Simulation summary

IrPdSn₄ [P4/mmm] by r²SCAN -> principal EFG component Vzz at the Pd site -0.59 ×10²¹ V/m², Pd-site field-gradient asymmetry parameter 0.00, magnitude of e²qQ/h at the Pd site 9.49 MHz, highest Pd NQR frequency 2.85 MHz, principal EFG component Vzz at the Sn site 6.24 ×10²¹ V/m², Sn-site field-gradient asymmetry parameter 0.96
Pt₃Cu₄ [R3] by SCAN+rVV10 -> density of states N(E) averaged over approximately EF ± 0.4 eV 0.684 states/eV per atom
LaWN₃ [R3c] by HSE06 + spin-orbit coupling -> Seebeck coefficient α at 900 K without doping -203 μV/K
PbGeSn₂S₃Se [Pm] by PET-OMAD-S (machine-learned potential) -> average volume per atom 24.3 Å³ per atom
amorphous (SnO₂)₀.₇₉₅(Ga₂O₃)₀.₂₀₅ by r2SCAN with HSE06's shift (remark: a learned potential made the glass) -> refractive index (633 nm) 2.022
Sr3GaN3 [P63/m] by r²SCAN -> energy above hull (E_hull) 0.0 meV atom⁻¹, E_coh 4.03 eV/atom, density ρ 4.64 g/cm3; vs experiment: density = 4.616 g/cm³ (hexagonal, 235 K, calculated from X-ray cell)
Ba2Cu2ThSe5 [C2/m] by r2SCAN+rVV10 shifted to the HSE06 gap -> real part of the refractive index at 589 nm with the electric field 5° off the a axis 2.77, refractive index at 589 nm for light polarized nearly perpendicular to the ab plane 2.92, refractive index along the b axis at 589 nm 2.93
NbS [I41md] by r²SCAN -> unscreened plasma energy of the conduction electrons 4.90 eV, smallest principal value of unscreened ħω_p 3.86 eV, energy of the lowest-lying plasmon 22.01 eV, solar absorptance at zero transmittance 42 %, daylight transmission at 10 nm thickness 22 %, bandwidth of hyperbolic dispersion 0.00 eV
CeMnGe [P4/nmm] by r²SCAN -> average volume per atom 21.9 Å³ per atom
LaMg₁₄Ni [Amm2] by r²SCAN -> principal EFG component Vzz at the La site 5.01 ×10²¹ V/m², La-site field-gradient asymmetry parameter 0.00, magnitude of e²qQ/h at the La site 24.9 MHz, highest La NQR frequency 5.34 MHz, principal EFG component Vzz at the Ni site 2.94 ×10²¹ V/m², Ni-site field-gradient asymmetry parameter 0.56
MoCu6Zn [P4/mmm] by r²SCAN -> E_form 0.19 eV/atom
Na6CuF8 [I4/mmm] by r²SCAN -> electron mass m* in the basal (ab) plane 12 m_0
Fe8Sn [I4/mmm], (001) surface, 7.1 Å film by HISS -> net spin moment 2.67 μ_B/atom
Sr2AlRuO6 [R-3m] by r2SCAN shifted to the HSE06 gap -> ordinary refractive index at 589 nm 2.37, refractive index for 589 nm light polarised parallel to the c-axis 2.58
YMn₈Fe₄ [Cm], (001) facet by r²SCAN -> γ_surf 1.80 J m⁻²
HgIn2S4 [Fd-3m] by revPBE -> a-axis lattice constant 11.143 Å; vs experiment: a = 10.812 Å (spinel)
CaPdAgSn [F-43m] by r²SCAN -> real part of the relative permittivity at 633 nm -2.9, imaginary dielectric function ε2(633 nm) 26
GaH₂P₃O₁₀·2H₂O [P2/c], electrons in the conduction band by r2SCAN + spin-orbit coupling -> S (300 K, doping 1e+18 cm⁻³) -407 μV/K, S (300 K, doping 1e+19 cm⁻³) -216 μV/K, S (300 K, doping 1e+20 cm⁻³) -70 μV/K
Mg₅Rh₄Au [P4/mmm], (101) facet, terminated by MgRh over MgRh and MgAu by r²SCAN -> vacuum work function 3.67 eV
Ba3PtSb2 [Pnma], 121Sb Mössbauer spectrum by r2SCAN+rVV10 -> average isomer shift relative to InSb 1.12 mm/s
PtGe [C2/m] by r²SCAN -> resistivity × MFP, worst axis 29.3 ×10⁻¹⁶ Ω m²
Zn₂InGaO₅ [P6₃/mmc], electrons in the conduction band by HSE06 + spin-orbit coupling -> S (300 K, doping 1e+18 cm⁻³) -313 μV/K, S (300 K, doping 1e+19 cm⁻³) -136 μV/K
BaZnSi [P6₃/mmc] by r2SCAN + spin-orbit coupling (remark: The undoped crystal's own electrons and holes change the coefficient by 10 μV/K or more up to 10²¹ per cm³ at 300 K, up to 10²¹ at 600 K and up to 10²¹ at 900 K, and the second set's often at heavier doping and lower temperature too. Those values, of which some even have their sign reversed, hang on the overlap, and on giving electrons and holes the same relaxation time. r2SCAN can close a real gap. HSE06 gives these bands no gap) -> intrinsic carrier conc. (T = 300 K) 6.9e+20 cm^-3, intrinsic carrier conc. (T = 600 K) 7.4e+20 cm^-3, intrinsic carrier conc. (T = 900 K) 8.4e+20 cm^-3
ordered Zr₀.₅Ti₀.₅Au₃ [C2/m] by r²SCAN -> elastic modulus c46 15.2 GPa